Calculated properties

We ran PBE on rhombohedral RuIr3O8 [R-3, rhombohedral] and found that its unit cell volume (hexagonal axes) is 355.8 Å³ and its number of formula units Z is 3.